Formula & Symmetry & System & Method & Result & experiment \\
\hline
alpha-GeTe & - & - & AM05 & calculated widest gap near the Fermi level 0.523 eV; calculated gap between filled and empty levels 0.523 eV & optical gap 0.8 eV (crystalline, approximate absorption edge, probably Burstein-shifted above the true gap) \\
Cd3Zn4Se7 & R3 & Cu substituting for Cd, 1 in 6 & HSE06 & calculated widest gap near the Fermi level 1.242 eV; calculated gap between filled and empty levels 0.415 eV; net spin moment of the cell 1 μB; largest spin moment on one atom 0.440 μB & - \\
tetragonal Rb2CdCl2Br2 & #139 & neutral vacant Br site, supercell size: 35 atoms & HSE06 & calculated widest gap near the Fermi level 3.344 eV; largest spin moment on one atom 0.144 μB & - \\
TiS2I2 & - & Sb substituting for S (site 1 of 2) in a sheet, 1 in 12 & r2SCAN & calculated widest gap near the Fermi level 0.558 eV; calculated gap between filled and empty levels 0.448 eV & - \\
trigonal TlNiGaF6 & #149 & neutral Li interstitial defect, supercell size: 27 atoms & DD-RSH-CAM & calculated widest gap near the Fermi level 6.375 eV; calculated gap between filled and empty levels 0.000 eV; net spin moment of the cell 5 μB; largest spin moment on one atom 1.870 μB & - \\
PtTeCl2 & - & two-dimensional crystal & r2SCAN+D3(BJ)-ATM & calculated widest gap near the Fermi level 1.761 eV; calculated gap between filled and empty levels 1.761 eV & - \\
monoclinic AsS2 & #4 & Ni incorporated on the S sublattice (site 4 of 8), 1/16 substitution & HSE06 & calculated widest gap near the Fermi level 1.789 eV; calculated gap between filled and empty levels 1.789 eV & - \\
tetragonal RbMgBi & #129 & neutral vacant Rb site, supercell size: 24 atoms & BLYP & calculated widest gap near the Fermi level 0.608 eV; calculated gap between filled and empty levels 0.000 eV & - \\
hexagonal KAs4O6Br & #191 & - & RS-DDH & calculated widest gap near the Fermi level 5.319 eV; calculated gap between filled and empty levels 5.319 eV & - \\
monoclinic BaSrSn2Se4 & #10 & I incorporated on the Se sublattice (next to 1 Ba, 3 Sn and 2 Sr), 1/16 substitution & HSE06 & calculated widest gap near the Fermi level 1.415 eV; calculated gap between filled and empty levels 0.000 eV & - \\
monoclinic Cs2PbZn2S4 & #12 & Te incorporated on the S sublattice (3-fold site), 1/12 substitution & PBEsol & calculated widest gap near the Fermi level 1.474 eV; calculated gap between filled and empty levels 1.474 eV & - \\
trigonal Cd3Zn3Se5Te & #156 & I incorporated on the Se sublattice (site 2 of 5), 1/15 substitution & HSE06 & calculated widest gap near the Fermi level 1.348 eV; calculated gap between filled and empty levels 0.000 eV & - \\